Computed values

Task: estimate the r2SCAN+rVV10 result for zinc-blende beryllium sulphide.
Answer: mean linear thermal expansion coefficient at 300 K within the full quasi-harmonic approximation (r2SCAN) 6.5 ×10⁻⁶ K⁻¹ and percentage of the positive CTE contribution offset by negative-Grüneisen modes at 300 K (r2SCAN) 0.00 %